Simulation summary

wurtzite AlN (space group P63mc), O on N's site next to Zr on Al's site | PBE0 | transition level ε(2+/+) measured from the VBM 3.99 eV | transition level ε(+/0) measured from the VBM 4.82 eV | acceptor ionization energy (0/-) 5.08 eV | transition level ε(-/2-) measured from the VBM 5.72 eV
α-GeTe (space group R3m), Sc on Ge's site | DFT-HSE06 (remark: further charges may be stable) | transition level ε(+/0) measured from the VBM 0.73 eV | donor ionization energy (+/0) 0.00 eV
zinc-blende InAs (space group F-43m), interstitial H | DFT-HSE06 | transition level ε(+/0) measured from the VBM 0.43 eV | donor ionization energy (+/0) 0.00 eV
6H-ZnS, S vacancy (VS), site 2b at 1/3 2/3 0.29 | DFT-HSE06 | transition level ε(2+/0) measured from the VBM 1.60 eV | transition level ε(2+/0) measured down from the CBM 1.79 eV | acceptor ionization energy (0/-) 3.08 eV | transition level ε(0/-) measured down from the CBM 0.31 eV | transition level ε(-/2-) measured from the VBM 3.16 eV | transition level ε(-/2-) measured down from the CBM 0.24 eV
Ca$_2$Hf$_7$O$_{16}$ (space group R$\bar{3}$), N dopant on an O site (NO), site 6c at 0 0 0.43 | r²SCAN with HSE06 band edges (remark: further charges may be stable) | transition level ε(3+/2+) measured from the VBM 0.97 eV | transition level ε(3+/2+) measured down from the CBM 5.01 eV | transition level ε(2+/+) measured from the VBM 1.74 eV | transition level ε(2+/+) measured down from the CBM 4.24 eV | transition level ε(+/-) measured from the VBM 1.92 eV | transition level ε(+/-) measured down from the CBM 4.06 eV
alpha-Al$_2$O$_3$ (space group R$\bar{3}$c), N–Ca defect pair (NO–CaAl) | DFT-HSE06 | acceptor ionization energy (0/-) 2.28 eV | transition level ε(0/-) measured down from the CBM 5.82 eV | transition level ε(-/2-) measured from the VBM 4.17 eV | transition level ε(-/2-) measured down from the CBM 3.93 eV
CdAsP (space group I2$_1$2$_1$2$_1$), S dopant on a P site (SP) | DD-RSH-CAM | transition level ε(+/0) measured from the VBM 1.14 eV | donor ionization energy (+/0) 0.01 eV
B-Ta$_2$O$_5$, Sb dopant on a Ta site (SbTa) | DFT-HSE06 | transition level ε(+/0) measured from the VBM 0.63 eV | donor ionization energy (+/0) 4.07 eV | transition level ε(0/2-) measured from the VBM 3.82 eV | transition level ε(0/2-) measured down from the CBM 0.88 eV
Bi$_2$WO$_6$ (space group Pca2$_1$), O vacancy (VO), site 4a at 0.24 0.5 0.78 | r²SCAN with HSE06 band edges (remark: further charges may be stable) | transition level ε(2+/0) measured from the VBM 2.77 eV | transition level ε(2+/0) measured down from the CBM 0.59 eV
Mg$_3$ZnS$_4$ (space group P$\bar{4}$3m), Tm dopant on a Zn site (TmZn) | r²SCAN with HSE06 band edges (remark: further charges may be stable; 4f levels left out) | transition level ε(+/0) measured from the VBM 3.60 eV | donor ionization energy (+/0) 0.49 eV
amorphous Zr$_{18.18}$Al$_{18.18}$O$_{63.64}$, Si dopant on an O site (SiO), mean over sites | DFT-HSE06 (remark: this method failed its lab check; a learned potential made the glass) | transition level ε(-/2-) measured from the VBM 4.42 eV | transition level ε(-/2-) measured down from the CBM 0.85 eV | transition level ε(2+/0) measured from the VBM 3.95 eV | transition level ε(2+/0) measured down from the CBM 1.32 eV | transition level ε(0/2-) measured from the VBM 4.50 eV | transition level ε(0/2-) measured down from the CBM 0.78 eV
chalcopyrite CdSiAs$_2$, In dopant on a Cd site (InCd) | DFT-HSE06 (remark: further charges may be stable) | transition level ε(+/0) measured from the VBM 1.43 eV | donor ionization energy (+/0) 0.00 eV